DFT results

We ran r2SCAN+rVV10 on orthorhombic perovskite LaVO3 and found that its unit cell volume is 238.4 Å³ and its number of formula units Z is 4.
We ran GGA-PBEsol on Hf1 O6 Ta1 Zr1 [Cmmm] and found that its cell volume V is 378.4 Å³ and its number of atoms in the cell is 36.
We ran PET-OMat-S (machine-learned potential) on SnGePb3 [Cm] and found that its unit cell volume (20 atoms) is 757.2 Å³.
When Mo2 Si6 W1 [C222] is calculated with GGA-PBEsol, the unit cell volume is 238.2 Å³ and the number of formula units Z is 2.
When delafossite CuInO2 [R-3m] is calculated with MACE-MPA-0 (machine-learned potential), the unit cell volume (hexagonal axes) is 172.8 Å³ and the number of formula units Z is 3.
When Mo6 Ta1 Ti2 [C2/m] is calculated with PET-MAD-S 1.6 (machine-learned potential), the cell volume V is 288.8 Å³ and the number of atoms in the cell is 18.
When YHfIrZn [F-43m] is calculated with MACE-MPA-0 (machine-learned potential), the cell volume V (16 atoms) is 310.5 Å³.
When C1 Re2 Si1 Y1 [Cmcm] is calculated with GGA-PBE, the unit cell volume is 315.3 Å³ and the number of atoms in the cell is 20.
When Li4 O3 Zr4 [R-3m] is calculated with r²SCAN, the unit cell volume (hexagonal axes, Z = 3) is 429.0 Å³.
When Li2AgAl [F-43m] is calculated with PET-OMat-S (machine-learned potential), the conventional cell volume (16 atoms) is 250.8 Å³.
When Ga1 In1 Sb1 [P63/mmc] is calculated with GGA-PBEsol, the unit-cell volume (Z = 2) is 141.6 Å³.
When Al1 La2 Mn1 O6 [P4/mmm] is calculated with GGA-PBE, the conventional cell volume (10 atoms) is 114.6 Å³.
When Al1 In1 Y4 Zn2 [R-3m] is calculated with HISS, the conventional cell volume (hexagonal axes, 24 atoms) is 575.9 Å³.
We ran r²SCAN on Co2 Mo1 Zn2 [Cmmm] and found that its unit-cell volume is 133.5 Å³, its number of formula units Z is 2 and its volume per atom is 13.35 Å³.
When VWFe [P4/nmm] is calculated with r²SCAN, the cell volume (6 atoms) is 82.68 Å³.
We ran GGA-PBEsol on HfAgZn [P-6m2] and found that its unit-cell volume is 50.97 Å³ and its number of atoms in the cell is 3.